- orthorhombic PtSnSe [Pca2₁], temp. 600 K: DFT-r2SCAN third- to second-order force ratio F3/F2 in percent at classical thermal displacements 21, percent of heat-carrying phonon scattering due to four-phonon processes 6, percentage of κ_lat carried by phonon coherences 2
- monoclinic Zr₂IrNiGe₄ [Pm], +1.5% strain applied along the [001] axis: DFT-r2SCAN volume per atom 17.3 Å^3/atom
- Mn4GeSiC2 [P-6m2]: DFT-r2SCAN mean atoms-in-molecules (AIM) charge on Mn 0.86 e, mean atoms-in-molecules (AIM) charge on Ge -0.42 e, mean atoms-in-molecules (AIM) charge on Si -0.33 e, mean atoms-in-molecules (AIM) charge on C -1.34 e
- Cs2MgGeCl6 [Fm-3m], on the lattice of Cs2CdGeCl6: DFT-PBEsol softest optical mode frequency at q = 0 (negative if unstable) 44.93 cm-1
- Ir2Ni4In2C [P4/mmm]: MACE-MPA-0 (machine-learned potential) enthalpy of formation -0.06 eV per atom
- rhombohedral Sc₃InS₆ [R3]: DFT-r2SCAN elastic constant C11 132 GPa, elastic constant C12 66.9 GPa, elastic constant C13 62.1 GPa, elastic constant C33 131 GPa, elastic constant C44 37.3 GPa, elastic constant C14 -1.8 GPa
- Ti3Ni4Zn [R-3m]: DFT-r2SCAN Ti 3d contribution to N(EF) in states per eV per Ti atom 1.09, Ni 3d contribution to N(EF) in states per eV per Ni atom 0.54, Zn 3d contribution to N(EF) in states per eV per Zn atom 0.011
- orthorhombic Ba₂NiAs₃ [Fmmm]: r2SCAN+rVV10 mean interband ε″ (800–2500 nm) 17
- Ti2In [I4/mmm]: DFT-r2SCAN smallest titanium–titanium separation d_min 2.79 Å, closest Ti–In contact distance 2.94 Å
- monoclinic TaWMo₂ [C2/m]: EAM (force field) G_VRH 116.2 GPa, VRH-averaged elastic modulus E 303.9 GPa, Voigt-Reuss-Hill Poisson ratio ν_VRH 0.307, longitudinal sound speed in the polycrystalline material 5.415 km s⁻¹, polycrystalline shear wave velocity 2.854 km s⁻¹, elastic-constant Debye temperature TD 375.5 K
- Al(100) (Fm-3m) deposited on MgSiAs₂(101) (I-42d): r2SCAN+rVV10 shortest interfacial contact distance 2.43 Å, interfacial dipole shift -0.0234 eV
- tetragonal Cr₂PaSbO₈ [I-4m2]: r2SCAN+U effective mass of electrons in the (001) plane 2.4 m₀, me* along c 0.48 m₀
- ErCrO4 [I41/a]: r2SCAN+U (remark: without LO-TO splitting) highest Γ-point phonon frequency 834 cm-1
- BaMgCdBiSb [P3m1]: DFT-r2SCAN volume per atom 33.5 Å^3/atom
- Mo4S3Se2Te3 [P3m1]: rVV10 enthalpy of formation -0.52 eV per atom
- AlN(10-10) (P6₃mc)/MgMoN₂(10-10) (P6₃/mmc) heterojunction: r2SCAN+rVV10 with HSE06 band edges valence band lineup (AlN measured from MgMoN₂) -3.50 eV, conduction band lineup (AlN measured from MgMoN₂) 0.863 eV
- trigonal GaAl₃N₄ [P3m1], at a pressure of 5 GPa: DFT-PBEsol softest optical mode frequency at q = 0 (negative if unstable) 129.0 cm-1, directionally averaged lattice thermal conductivity κL at 300 K 162.3 W/m·K, lattice contribution to the thermal conductivity normal to the c axis at 300 K 199.9 W/m·K, c-axis lattice thermal conductivity at 300 K 87.07 W/m·K, κl,avg (300 K, no isotope scattering) 169.1 W/m·K
- rhombohedral La₂NiCoO₆ [R-3]: r2SCAN+U effective mass of electrons in the (001) plane 1.2 m₀, me* along c 0.93 m₀
- rhombohedral Cd₂Zn₃SSe₄ [R3m], -3% biaxial strain parallel to (11-20): DFT-HSE06 softest optical mode frequency at q = 0 (negative if unstable) 27.34 cm-1
- γ-boron, substitutional Ag impurity (Ag_B): the study of a defect (r2SCAN, against HSE06's band edges) defect formation energy (DFE) with EF at the center of the band gap, under defect-favoring growth conditions 4.78 eV
- RbCuSe4 [P212121]: DFT-HSE06 calculated minimum vertical gap between the valence and conduction bands 1.91 eV, calculated electronic band gap Eg with SOC included 1.88 eV
- AuCd-type NbPt, strained +5.4% in shear between [010] and [001]: SG4 softest optical mode frequency at q = 0 (negative if unstable) 90.39 cm-1
- monoclinic Ti₆N₇ [Cm]: revTPSS enthalpy of formation -1.66 eV per atom
- cubic VCrMnAl [F-43m]: DFT-r2SCAN 450 nm reflectance 53 %, 550 nm reflectance 47 %, 633 nm reflectance 48 %, 650 nm reflectance 50 %